First-principles data

* L12 Mn3Pt: r2SCAN+SOC net magnetisation per formula unit 12.32 μ_B
* CaPb2MgTe2O12 [P-3]: r2SCAN+rVV10 net magnetisation per formula unit 0.00 μ_B
* Zr3SnO8 [P-43m]: r2SCAN total moment μ_tot 0.00 μB per formula unit
* AgPdO2 [P2/m]: r2SCAN+rVV10 magnetic moment 0.00 μB/formula unit
* Y6TeO12 [R-3]: r2SCAN total magnetic moment 0.00 μB per formula unit
* LiWF5 [P4/n]: r2SCAN+U magnetic moment 0.00 μB/formula unit
* K4CdGa12Sb6P4 [I-43m]: r2SCAN magnetic moment 0.00 μB/formula unit
* CrRh2Ir4 [C2/m]: r2SCAN magnetic moment per formula unit 0.00 μB
* Ni2MnIn [Fm-3m]: r2SCAN net magnetic moment 4.94 μB/formula unit
* KLiO [P4/nmm]: optB86b-vdW magnetic moment 0.00 μB per formula unit
* FeO(OH) [I41md]: r2SCAN magnetic moment 0.00 μB/formula unit
* SrPdBi2 [Immm]: r2SCAN+rVV10 magnetic moment 0.00 μB per formula unit
* MgCdCu2O4 [R3m]: LDA+U (remark: another spin order may be lower) magnetic moment per formula unit 1.70 μB
* MnSbO4 [C2221]: r2SCAN (remark: another spin order may be lower) magnetic moment per formula unit 4.00 μB
* FeAu4PdSb [P4/mmm]: optPBE-vdW (remark: not the ground state) net moment 0.00 μB/formula unit
* TiRhZn [P-3m1]: r2SCAN magnetic moment 0.00 μB/formula unit